r²SCAN+rVV10 gives Na4BaSb2 [R-3m, No. 166] an energy above hull of 13 meV/atom, a cohesive energy of 2.53 eV/atom, a density of 3.61 g/cm³ and a formation energy with spin-orbit coupling of -0.765 eV/atom.
r²SCAN+rVV10 predicts that Na3BiCl6 [R-3, No. 148] has an energy above hull of 20 meV/atom, a cohesive energy of 3.14 eV/atom, a density of 3.05 g/cm³ and a formation energy with spin-orbit coupling of -1.716 eV/atom.
r²SCAN+rVV10 predicts that Ca3PdSb2 [Pnma, No. 62] has an energy above hull of 0.0 meV/atom, a cohesive energy of 3.91 eV/atom, a density of 4.74 g/cm³ and a formation energy with spin-orbit coupling of -1.130 eV/atom.
r²SCAN+rVV10 gives C18H13ClN2O [P-1, No. 2] an energy above hull of 294 meV/atom, a cohesive energy of 5.22 eV/atom and a density of 1.45 g/cm³.
r²SCAN+rVV10 predicts that C11H8BrN3O [P-1, No. 2] has an energy above hull of 291 meV/atom, a cohesive energy of 5.14 eV/atom and a density of 1.85 g/cm³.
r²SCAN+U predicts that Ba2SmMoO6 [P-1, No. 2] (remark: 4f levels left out) has an energy above hull of 0.0 meV/atom, a density of 6.67 g/cm³ and a net moment without 4f moments of 0.00 μB per formula unit.
r²SCAN+rVV10 gives CsTlGeOSe2 [C2/m, No. 12] an energy above hull of 27 meV/atom, a cohesive energy of 3.66 eV/atom, a density of 5.47 g/cm³ and a formation energy with spin-orbit coupling of -1.070 eV/atom.
r²SCAN+rVV10 predicts that Fr2IF [P4/nmm, No. 129] has an energy above hull of 20 meV/atom, a density of 5.70 g/cm³ and a formation energy with spin-orbit coupling of -2.264 eV/atom.
r²SCAN+U gives BaYVO4 [Pnma, No. 62] an energy above hull of 0.0 meV/atom and a density of 5.89 g/cm³.
r²SCAN+rVV10 gives CH6N2OS [P2_1/c, No. 14] an energy above hull of 33 meV/atom, a cohesive energy of 3.87 eV/atom and a density of 1.53 g/cm³.
r²SCAN+U predicts that Co2P2O7 [C2/c, No. 15] has an energy above hull of 9 meV/atom and a density of 3.90 g/cm³.
r2SCAN predicts that YAgOSe [P4/nmm] has an energy above hull of 25 meV/atom, a cohesive energy of 5.25 eV/atom and a density of 6.62 g/cm³.
r²SCAN+U gives Sc6PuO12 [R-3, No. 148] an energy above hull of 38 meV/atom and a density of 5.23 g/cm³.
r2SCAN predicts that Sr3MgTc2O9 [P-3m1, No. 164] has an energy above hull of 0.0 meV/atom, a cohesive energy of 5.57 eV/atom and a density of 5.67 g/cm³.
r²SCAN+U predicts that Tl4U3PuO12 [C2/m, No. 12] has an energy above hull of 36 meV/atom and a density of 10.01 g/cm³.
r²SCAN+rVV10 predicts that C4H8F2O6Pb2S2 [C2/c, No. 15] has an energy above hull of 115 meV/atom, a cohesive energy of 4.34 eV/atom, a density of 4.24 g/cm³ and a formation energy with spin-orbit coupling of -0.944 eV/atom.
r²SCAN+rVV10 gives InGaS3 [P1, No. 1] an energy above hull of 51 meV/atom, a cohesive energy of 3.73 eV/atom and a density of 4.09 g/cm³.
r2SCAN predicts that KUSiO5(OH) [P21] has an energy above hull of 0.0 meV/atom, a cohesive energy of 5.80 eV/atom, a density of 4.48 g/cm³ and a formation energy with spin-orbit coupling of -2.776 eV/atom.
r2SCAN gives Ho4B6O15 [C2/c, No. 15] (remark: 4f levels left out) an energy above hull of 32 meV/atom and a density of 6.83 g/cm³.
r²SCAN+rVV10 predicts that K6InBi3 [P-1, No. 2] has an energy above hull of 0.0 meV/atom, a cohesive energy of 2.09 eV/atom, a density of 3.85 g/cm³ and a formation energy with spin-orbit coupling of -0.508 eV/atom.
r²SCAN+U+rVV10 predicts that K5MnCl8 [Cmmm, No. 65] has an energy above hull of 50 meV/atom and a density of 1.92 g/cm³.
r2SCAN gives KLiPuS3 [Cmcm, No. 63] an energy above hull of 1 meV/atom, a cohesive energy of 4.15 eV/atom, a density of 4.38 g/cm³ and a formation energy with spin-orbit coupling of -1.734 eV/atom.
r2SCAN gives MgSiO3 post-perovskite [Cmcm] an energy above hull of 246 meV/atom, a cohesive energy of 5.80 eV/atom and a density of 4.10 g/cm³. Experimentally, MgSiO3 (enstatite (orthorhombic), Pbca) has a density of 3.18 g/cm³ (293 K).
r2SCAN gives Rb2LuSi4O10F [P2_1/m, No. 11] an energy above hull of 0.0 meV/atom, a cohesive energy of 6.12 eV/atom and a density of 3.85 g/cm³.
r2SCAN gives Sr4Mg3 [P6/mmm, No. 191] an energy above hull of 101 meV/atom, a cohesive energy of 1.73 eV/atom and a density of 2.51 g/cm³.
r2SCAN gives BaOsTeO6 [P312, No. 149] an energy above hull of 38 meV/atom, a cohesive energy of 4.93 eV/atom, a density of 6.50 g/cm³ and a formation energy with spin-orbit coupling of -1.646 eV/atom.
r²SCAN+U gives Li6Mn2O5F2 [P1] an energy above hull of 85 meV/atom and a density of 3.22 g/cm³.
r²SCAN+rVV10 gives CdCl2 [P-3m1, No. 164] an energy above hull of 0.0 meV/atom, a cohesive energy of 2.75 eV/atom and a density of 4.11 g/cm³. As measured, CdCl2 (R-3m) has a cohesive energy of 2.53 eV per atom and a density of 4.05 g/cm³ (298 K).
r2SCAN predicts that Cs2Cu3TiF12 [P2_1/c, No. 14] has an energy above hull of 0.0 meV/atom, a cohesive energy of 4.27 eV/atom and a density of 4.29 g/cm³.
r²SCAN+rVV10 gives SrAgScTe3 [C2/m] an energy above hull of 56 meV/atom, a cohesive energy of 4.07 eV/atom, a density of 5.82 g/cm³ and a formation energy with spin-orbit coupling of -1.253 eV/atom.
r2SCAN predicts that BaAg2ZrF8 [P2/m] has an energy above hull of 98 meV/atom, a cohesive energy of 4.78 eV/atom and a density of 5.10 g/cm³.
r²SCAN+U gives Rb3VOF5 [I4mm] an energy above hull of 8 meV/atom and a density of 3.75 g/cm³.